Calculated properties

compound & space group & theory & result \\
\hline
Ni2In-type SrF2 & - & r²SCAN0 & unit cell volume (Z = 2) 82.68 Å³ \\
Mg4Se3S & Pm-3m & r²SCAN+rVV10 & unit cell volume 156.8 Å³; number of formula units Z 1 \\
monoclinic TiNbO4 & Pc, no. 7 & SCAN & unit cell volume 123.4 Å³; number of formula units Z 2 \\
orthorhombic In2Ga3P5 & Imm2, no. 44 & GFN1-xTB (tight binding) & unit cell volume 473.0 Å³; number of formula units Z 2 \\
orthorhombic K2Zr11NbTe8 & Cmmm, no. 65 & DFT (r2SCAN) & unit cell volume (44 atoms) 1263 Å³; volume per atom 28.70 Å³ \\
orthorhombic RuIr2NbO8 & Cmmm, no. 65 & DFT (PBEsol) & unit cell volume (24 atoms) 258.6 Å³ \\
monoclinic In5Al3P8 & Cm, no. 8 & MACE-MPA-0 (machine-learned potential) & unit cell volume 775.9 Å³; number of formula units Z 2 \\
trigonal Hf3GeSn2 & P3m1, no. 156 & DFT (PBEsol) & unit cell volume (6 atoms) 144.4 Å³ \\
tetragonal FeNi9Cu2 & P4/mmm, no. 123 & DFT (r2SCAN) & unit cell volume 129.2 Å³; number of formula units Z 1; volume per atom 10.77 Å³ \\
YNi2In4 & Pnma & DFT (r2SCAN) & unit cell volume 547.4 Å³; number of formula units Z 4 \\
Ir & R-3m & DFT (PBEsol) & unit cell volume (hexagonal axes) 126.8 Å³; number of atoms in the cell 9 \\
rhombohedral MnCoS2 & R-3m, no. 166 & PET-OMat-S (machine-learned potential) & unit cell volume (hexagonal axes) 178.0 Å³; number of atoms in the cell 12; volume per atom 14.84 Å³ \\